First-principles data

[HSE06] CuHg2InSe4 (#82): cell volume (Z = 2) = 434.5 Å³, volume per atom = 27.16 Å³
[r2SCAN+rVV10] Pd4InAl (#31): unit cell volume = 183.7 Å³, number of formula units Z = 2
[PET-OMAD-S (machine-learned potential)] Cs2CaCd2S4 (C2/m): volume of the unit cell = 502.2 Å³, number of atoms in the cell = 18, volume per atom = 27.90 Å³
[HSE06] Zr2VCr (#166) (remark: doubtful): volume of the unit cell (hexagonal axes, Z = 6) = 465.6 Å³, volume per atom = 19.40 Å³
[GGA-PBEsol] NaH6SO6F (#146): unit cell volume (hexagonal axes) = 363.5 Å³, number of formula units Z = 3, volume per atom = 8.078 Å³
[HSEsol] WSi8 (#139): unit-cell volume = 244.3 Å³, number of formula units Z = 2
[r²SCAN] Cu2CdGeTeSe3 (#8): volume of the unit cell = 390.2 Å³, number of atoms in the cell = 16
[r²SCAN] cubic double perovskite MgSr2TeO6: unit cell volume = 497.2 Å³, number of formula units Z = 4, volume per atom = 12.43 Å³
[HSE06] CaSnAs2 (#122): volume of the conventional unit cell (16 atoms) = 482.0 Å³
[r²SCAN] La3B2 (#11): cell volume (Z = 4) = 493.2 Å³
[r2SCAN+rVV10] GaSnNO4 (#4): cell volume (Z = 10) = 870.1 Å³
[r²SCAN] CuBeGaSe3 (C2221): cell volume = 485.0 Å³, number of atoms in the cell = 24, volume per atom = 20.21 Å³
[GGA-PBEsol] CoIrNi4Zn2C2 (I4/mmm): conventional cell volume = 214.6 Å³, number of atoms in the cell = 20
[HSE06] Ti2WC2 (#8): unit cell volume (Z = 2) = 114.3 Å³, volume per atom = 11.43 Å³
[r²SCAN] TiWB2 (#63): volume of the conventional unit cell (Z = 4) = 163.5 Å³
[r2SCAN+U+rVV10] Li2SrMnCl8 (#2): unit cell volume = 280.9 Å³, number of formula units Z = 1, volume per atom = 23.41 Å³
[MACE-MPA-0 (machine-learned potential)] WMoSi4 (#12): conventional cell volume = 162.4 Å³, number of formula units Z = 2
[r²SCAN] RbSbTeO6 (#149): cell volume V (Z = 1) = 152.5 Å³
[r²SCAN] cubic sodium tantalum oxide: unit cell volume = 61.37 Å³, number of formula units Z = 1, volume per atom = 12.27 Å³
[r2SCAN+rVV10] CeBiCl6 (#12): unit cell volume = 489.6 Å³, number of formula units Z = 2
[GGA-PBEsol] Li2FeO3 (#36): volume of the conventional unit cell (24 atoms) = 253.2 Å³
[r²SCAN] La2Mg16Ga (R3m): cell volume V (hexagonal axes) = 1382 Å³, number of atoms in the cell = 57
[r²SCAN] CaLa2CrO6 (R-3): unit cell volume (hexagonal axes, Z = 3) = 393.9 Å³, volume per atom = 13.13 Å³
[PET-MAD-S 1.6 (machine-learned potential)] Cs2PdC2 (#164): unit cell volume = 146.8 Å³, number of atoms in the cell = 5, volume per atom = 29.36 Å³
[GGA-PBEsol] La4Ir (I41/amd): volume of the unit cell (20 atoms) = 658.6 Å³
[r²SCAN] RbLiScIn3Te6 (R3m): unit cell volume (hexagonal axes) = 1103 Å³, number of atoms in the cell = 36, volume per atom = 30.65 Å³
[MS2] LuSi (Cmcm): volume of the conventional unit cell (8 atoms) = 156.9 Å³
[GGA-PBEsol] TaTiN2 (P-6): cell volume = 128.4 Å³, number of formula units Z = 3, volume per atom = 10.70 Å³
[HSE06] Ag4SiGeTe6 (#8): conventional cell volume = 746.5 Å³, number of formula units Z = 2, volume per atom = 31.10 Å³
[GGA-PBEsol] Sr2LuO3F (#129): unit cell volume = 226.6 Å³, number of atoms in the cell = 14, volume per atom = 16.19 Å³
[GGA-PBEsol] Zr5ScGaTe2 (#38): unit-cell volume (18 atoms) = 380.5 Å³, volume per atom = 21.14 Å³
[CHGNet 0.3.0 (machine-learned potential)] cadmium(II) oxide (#136): cell volume V (8 atoms) = 141.7 Å³